First-principles data

Within DFT (r2SCAN), Y3Au3Sb4 (space group I-43d) is found to have a cell volume of 973.2 Å³ and a number of atoms in the cell of 40.
tetragonal TiTaGe₂Sb₂ (space group P4mm) was studied in DFT (r2SCAN), where its cell volume equals 113.3 Å³ and its number of formula units Z equals 1.
tetragonal Pd₅Cu (space group P4/mmm) was studied in EAM (force field), where its cell volume equals 85.93 Å³ and its number of atoms in the cell equals 6.
Within SOGGA11, rhombohedral Pb₄SSe₂Te (space group R3m) is found to have a cell volume (hexagonal axes) of 694.1 Å³, a number of formula units Z of 3 and a volume per atom of 28.92 Å³.
Within DFT (r2SCAN), tetragonal Li₄OCl₂ (space group I4/mmm) is found to have a cell volume (14 atoms) of 184.6 Å³.
Within MACE-MPA-0 (machine-learned potential), tetragonal LaAg₂Zn₂ (space group I4/mmm) is found to have a cell volume of 212.8 Å³, a number of atoms in the cell of 10 and a volume per atom of 21.28 Å³.
InAlP2 (space group P3m1) was studied in PBEsol+D3(BJ), where its cell volume equals 90.29 Å³, its number of atoms in the cell equals 4 and its volume per atom equals 22.57 Å³.
Within DFT (r2SCAN), SrCoRuGe2 (space group I-4m2) is found to have a cell volume of 184.1 Å³ and a number of atoms in the cell of 10.